At the PET-OMAD-S+D3(BJ) (machine-learned potential) level, MgCaSbCl [R-3m, #166] shows a shear modulus (Hill average) of 24.74 GPa, a Young's modulus (Hill average) of 63.01 GPa, an elastic constant C11 of 75.42 GPa, an elastic constant C12 of 36.04 GPa, an elastic constant C13 of 30.47 GPa and an elastic constant C33 of 72.36 GPa. According to r2SCAN + spin-orbit coupling, Zn5Pd6Co [Immm, #71] has a spin magnetisation of 0.16 T. According to PET-MAD-S 1.6 (machine-learned potential), KNa2VO4 [I-42m] (at 2.5 GPa) has a lowest optical phonon at the zone centre (negative if imaginary) of 148.4 cm⁻¹. According to HSE06, TbH3 [P-3c1] has a undoped conductivity over relaxation time (a, 300 K) of 0.0049 ×10¹⁸ per Ω m s, a undoped conductivity over relaxation time (a, 600 K) of 0.18 ×10¹⁸ per Ω m s, a undoped conductivity over relaxation time (a, 900 K) of 0.75 ×10¹⁸ per Ω m s, a undoped conductivity over relaxation time (c, 300 K) of 0.0051 ×10¹⁸ per Ω m s, a undoped conductivity over relaxation time (c, 600 K) of 0.18 ×10¹⁸ per Ω m s and a undoped conductivity over relaxation time (c, 900 K) of 0.76 ×10¹⁸ per Ω m s. According to rev-vdW-DF2, a sheet of α-TiCl3 [R-3] (2 layers) has a magnetic moment of 0.2 μB per atom. According to band alignment (HSE06, as a correction to r2SCAN+rVV10), a FeSr2SbO6(100) slab [C2/m, #12] (remark: from the mean of two faces 2.2 eV apart; about 0.9 eV more on a face of like energy) has a limiting barrier from InP by HSE06 of -0.08 eV. According to r2SCAN, Al4Ga2IrLa [P4/mmm, #123] has a colour CIELAB (L*) of 76, a colour CIELAB (a*) of 2, a colour CIELAB (b*) of 1 and a colour CIELAB (C*) of 2. At the rev-vdW-DF2 level, YZrP2 [R-3m] shows a theoretical band gap of 0.0 eV.